First-principles data

* AuNb2S4 (space group R-3m): r²SCAN+rVV10 density 6.42 g/cm³, energy above competing phases -4 meV/atom, cohesive energy 5.32 eV/atom, states at Fermi level 0.46 per eV per atom
* Sr3GaO2 (space group Pmmn): r2SCAN density 4.69 g/cm³, cohesive energy 4.42 eV/atom, states at Fermi level 0.194 per eV per atom
* Sc2VB4N (space group R-3m): r2SCAN density 4.36 g/cm³, energy above competing phases 60 meV/atom, cohesive energy 6.43 eV/atom, states at Fermi level 0.22 per eV per atom
* HfZr3Pb2As2 (space group P3m1): r2SCAN density 9.270 g/cm³, mean distance to the nearest neighbour 2.757 Å, lattice constant a 3.850 Å, lattice constant c 14.18 Å, mean distance from the Pb site to its 6 nearest neighbours 3.038 Å
* orthorhombic germanium monosulfide (space group Pnma): r²SCAN+D4 density 3.99 g/cm³, energy above competing phases 32 meV/atom [experimental value: density 4.24 g/cm³ (orthorhombic)]
* tellurium (space group Cmmm): r²SCAN+rVV10 (remark: elastically unstable) density 6.17 g/cm³ [experimental value: Te (hexagonal-rhombohedral, P3121): density 6.25 g/cm³]
* amorphous Ti79Ba21 oxide: r²SCAN+rVV10 (remark: a learned potential made the glass) density 4.292 g/cm³, Young's modulus 91.910 GPa, mean coordination of the cations 6.174, mean bond length 2.206 Å, formation energy -3.360 eV/atom
* ScCo2Ga2 (space group I4/mmm): r2SCAN density 6.767 g/cm³, mean distance to the nearest neighbour 2.440 Å, lattice constant a 3.930 Å, lattice constant c 9.604 Å, mean distance from the Sc site to its 16 nearest neighbours 3.069 Å
* dysprosium aluminate perovskite: SCAN density 7.84 g/cm³ [experimental value: density 7.702 g/cm³ (perovskite, from unit-cell volume)]
* Co5Cu (space group Amm2): r2SCAN density 9.21 g/cm³, cohesive energy 4.49 eV/atom, states at Fermi level 0.68 per eV per atom
* Pd3CuGa4 (space group R3): r2SCAN density 9.49 g/cm³, energy above competing phases 6 meV/atom, cohesive energy 3.96 eV/atom, states at Fermi level 0.17 per eV per atom
* In3PAs2 (space group Cm): HSE06 density 5.284 g/cm³, mean distance to the nearest neighbour 2.598 Å
* Lu7AgGe4O20 (space group P1): r2SCAN density 7.55 g/cm³, energy above competing phases 63 meV/atom, cohesive energy 6.10 eV/atom
* CuAlF5 (space group Immm): r2SCAN density 3.88 g/cm³
* Sb2Si3S6 (space group P-1): r2SCAN density 2.66 g/cm³, energy above competing phases 17 meV/atom, cohesive energy 3.95 eV/atom
* TiRuSi2 (space group Pmn21): r2SCAN density 6.168 g/cm³, mean distance to the nearest neighbour 2.454 Å, lattice constant a 3.814 Å, lattice constant b 6.008 Å, lattice constant c 4.820 Å, mean distance from the Ru site to its 7 nearest neighbours 2.483 Å
* Ca2NI (space group P63/mmc): r2SCAN density 4.03 g/cm³, energy above competing phases -69 meV/atom, cohesive energy 3.93 eV/atom
* ScWN3 (space group R3c): r2SCAN density 7.78 g/cm³, cohesive energy 6.38 eV/atom
* Zn3Al2Te6 (space group R3): r2SCAN density 5.04 g/cm³, energy above competing phases 18 meV/atom, cohesive energy 2.85 eV/atom
* CoAgCu4 (space group Amm2), (1+1) SL: PBEsol density 9.600 g/cm³, mean distance to the nearest neighbour 2.529 Å, lattice constant a 4.216 Å, lattice constant b 7.717 Å, lattice constant c 4.476 Å, mean distance from Ag to its 12 nearest neighbours 2.601 Å
* Y5Ga2As (space group I4/mcm): r2SCAN density 5.45 g/cm³
* hcp titanium: r2SCAN density 4.59 g/cm³, energy above competing phases 22 meV/atom, cohesive energy 4.67 eV/atom, states at Fermi level 0.81 per eV per atom [experimental value: density 4.507 g/cm³ (α, hcp), cohesive energy 112.5 kcal/mol (298 K)]
* HfZrFe4 (space group F-43m): r2SCAN density 9.29 g/cm³, energy above competing phases 3 meV/atom, cohesive energy 5.34 eV/atom, states at Fermi level 0.55 per eV per atom
* Ba7Ca16HgBr48 (space group Cm): r²SCAN0 density 3.55 g/cm³, energy above competing phases 34 meV/atom
* KLu(C2O4)2·4H2O (space group I41/a): r²SCAN+rVV10 density 2.79 g/cm³
* a-Ge-Se-S (39 at.% Se and 21 at.% S, balance Ge): r²SCAN+rVV10 (remark: a learned potential made the glass) density 4.07 g/cm³
* MgLuPdAg (space group F-43m): r2SCAN density 8.979 g/cm³, mean distance to the nearest neighbour 2.918 Å, lattice constant a 6.738 Å, mean distance from the Lu site to its 14 nearest neighbours 3.111 Å
* Ti2AsF (space group P4mm): r²SCAN+rVV10 density 4.82 g/cm³, energy above competing phases 187 meV/atom, cohesive energy 5.17 eV/atom, states at Fermi level 0.53 per eV per atom
* Co-P-Nb metallic glass (17 at.% P and 12 at.% Nb, balance Co): r2SCAN (remark: a learned potential made the glass) density 8.29 g/cm³
* CaMn3Ge (space group C2): r2SCAN density 4.91 g/cm³, energy above competing phases 241 meV/atom, cohesive energy 3.26 eV/atom, states at Fermi level 0.48 per eV per atom
* Li3YMn2Zr2N6 (space group P3m1): r2SCAN density 5.04 g/cm³, energy above competing phases 103 meV/atom, cohesive energy 5.14 eV/atom
* BiCrGeO5 (space group C2/c): r²SCAN+U+rVV10 density 7.07 g/cm³, energy above competing phases 34 meV/atom